According to r²SCAN+rVV10, Cs1 Pa1 S3 (#221) has a principal EFG component V_zz at the Cs site of 0.00 ×10²¹ V/m², a principal EFG component V_zz at the Pa site of 0.00 ×10²¹ V/m², a principal EFG component V_zz at the S site of -0.26 ×10²¹ V/m², a (V_xx − V_yy)/V_zz at the S site of 0.00, an absolute value of the nuclear quadrupole coupling constant of sulfur of 0.434 MHz and a highest ν_NQR(S) of 0.217 MHz.